## Mo2 O5 Si1 (space group P-1, triclinic)
DFT (r2SCAN) results
unit cell volume: 356.8 Å³
number of atoms in the cell: 32

## Ir1 Si2 (space group P-62m, hexagonal)
DFT (PBEsol) results
unit cell volume (9 atoms): 122.6 Å³

## Co3Al2Si3O12 (space group Ia-3d)
r²SCAN+U results
volume of the conventional unit cell (Z = 8): 1504 Å³
volume per atom: 9.400 Å³

## Bi4 O3 Te3 (space group R3m, rhombohedral)
MACE-MPA-0+D3(BJ) (machine-learned potential) results
volume of the unit cell (hexagonal axes, 30 atoms): 722.6 Å³

## Mg1 Pb7 Sn8 Te16 (space group Cm, monoclinic)
HSEsol results
unit-cell volume: 2041 Å³
number of formula units Z: 2

## Al3 Ga5 P1 Sb7 (space group Pmm2, orthorhombic)
PET-OMAD-S (machine-learned potential) results
unit cell volume: 440.2 Å³
number of formula units Z: 1
volume per atom: 27.52 Å³

## Ir2Ag3 (space group R-3m)
SevenNet-l3i5 (machine-learned potential) results
unit cell volume (hexagonal axes): 246.9 Å³
number of atoms in the cell: 15

## Co1 Ga1 Nb1 S5 (space group P-3m1, trigonal)
r²SCAN+rVV10 results
conventional cell volume: 289.8 Å³
number of formula units Z: 2

## Ag1 Al1 (space group P6₃/mmc, hexagonal)
PET-OMat-S (machine-learned potential) results
volume of the unit cell (Z = 2): 67.47 Å³

## lead metastannate (space group Amm2, orthorhombic)
DFT (PBE) results
volume of the unit cell: 146.7 Å³
number of formula units Z: 2

## C3 Hf2 Pb3 Sn2 (space group R3m, rhombohedral)
DFT (LDA) results
unit cell volume (hexagonal axes): 609.9 Å³
number of formula units Z: 3

## manganese disulfide (space group Pnnm, orthorhombic)
DFT (r2SCAN) results
cell volume V: 104.5 Å³
number of formula units Z: 2

## B1 Ru1 Y2 Zn1 (space group P4/mmm, tetragonal)
DFT (PBEsol) results
unit cell volume (5 atoms): 97.71 Å³

## As2 Cs1 Rb1 Zn2 (space group P-3m1, trigonal)
PET-MAD-S 1.6 (machine-learned potential) results
unit cell volume: 177.0 Å³
number of formula units Z: 1
volume per atom: 29.50 Å³

## vanadium nitride (space group P6₃/mmc, hexagonal)
DFT (r2SCAN) results
unit cell volume: 33.80 Å³
number of atoms in the cell: 4
volume per atom: 8.450 Å³

## Al1 C1 Ni3 (space group Pm-3m, cubic)
MACE-MPA-0 (machine-learned potential) results
volume of the unit cell (5 atoms): 53.45 Å³